DFT results

Calculations on Ca4PtSn3 (Pmm2) with r2SCAN yield a mean interband ε2 from 800 to 2500 nm of 15. With r2SCAN, we obtain for ZrTi$_2$Mn (Immm) a mean interband ε2 from 800 to 2500 nm of 34. With r2SCAN, we obtain for ReGa$_3$ (P4$_2$/mnm) a mean interband ε2 from 800 to 2500 nm of 9.8. With r2SCAN, we obtain for Ca$_4$MgSn$_3$ (I4/mcm) a mean interband ε2 from 800 to 2500 nm of 8.2.